Calculated properties

Compound	Space group	Theory	Remark	Result
BaHfWO$_6$	P$\bar{1}$	r2SCAN	-	unit-cell volume 1080 Å³; number of formula units Z 8
RuPt2	Cmcm	r2SCAN	-	unit-cell volume 176.8 Å³; number of atoms in the cell 12
K$_2$SiTe$_3$	Cmc2$_1$	r2SCAN	-	unit-cell volume (24 atoms) 1042 Å³
Zr$_4$HfTaMo$_2$C$_8$	C2/m	SevenNet-0 (machine-learned potential)	-	unit-cell volume 387.4 Å³; number of atoms in the cell 32; volume per atom 12.11 Å³
KPH	P1	PBEsol	doubtful: two programs disagree under PBEsol	unit-cell volume 143.5 Å³; number of atoms in the cell 6
Ba5Se4Te	I4/m	r²SCAN+rVV10	-	unit-cell volume 750.0 Å³; number of formula units Z 2
Sr2ZnAsPO8	R3m	r2SCAN	-	unit-cell volume (hexagonal axes) 490.8 Å³; number of formula units Z 3
In$_2$AlGaP$_2$Sb$_2$	Pm	B3LYP	-	unit-cell volume 226.6 Å³; number of atoms in the cell 8
BaCu$_2$V$_2$O$_8$	I$\bar{4}$2d	r²SCAN+U	-	unit-cell volume (Z = 8) 1334 Å³
columbite MnNb$_2$O$_6$	-	revPBE+D3	D3 may have made this false	unit-cell volume 421.6 Å³; number of atoms in the cell 36; volume per atom 11.71 Å³
Y$_2$VTe$_5$	C2/m	r²SCAN+rVV10	-	unit-cell volume (Z = 4) 906.9 Å³; volume per atom 28.34 Å³
CeNF	R$\bar{3}$m	r2SCAN	-	unit-cell volume (hexagonal axes) 259.5 Å³; number of atoms in the cell 18; volume per atom 14.42 Å³
TmAl3	Pm-3m	r2SCAN	-	unit-cell volume 73.68 Å³; number of atoms in the cell 4
C2Cl4N3As	Cmcm	rVV10	-	unit-cell volume 788.7 Å³; number of atoms in the cell 40
Cs$_3$Au$_2$Br	Immm	MACE-MPA-0+D3(BJ) (machine-learned potential)	-	unit-cell volume (12 atoms) 548.7 Å³; volume per atom 45.73 Å³
CuFeBr2I2	P1	HSE06	-	unit-cell volume 221.4 Å³; number of atoms in the cell 6
Pd$_2$SiGe	P2$_1$	PET-MAD-S 1.6 (machine-learned potential)	-	unit-cell volume 121.0 Å³; number of formula units Z 2
bcc Mo	-	r2SCAN	-	unit-cell volume (2 atoms) 31.35 Å³
ScTa$_4$Fe$_5$	P4/mmm	CHGNet 0.3.0 (machine-learned potential)	-	unit-cell volume (Z = 1) 144.2 Å³
Zn3SnO	Pm-3m	LDA	-	unit-cell volume 74.94 Å³; number of atoms in the cell 5
Li$_2$VNbO$_6$	R$\bar{3}$	WC	-	unit-cell volume (hexagonal axes, 30 atoms) 298.4 Å³
Bi$_2$S$_3$	Fddd	r²SCAN+rVV10	-	unit-cell volume 2249 Å³; number of formula units Z 16
CsTlIBr$_2$	P4/mmm	MACE-MPA-0 (machine-learned potential)	-	unit-cell volume (5 atoms) 220.9 Å³
In$_2$AlGaTe$_4$	P3m1	rev-vdW-DF2	-	unit-cell volume 268.5 Å³; number of formula units Z 1; volume per atom 33.56 Å³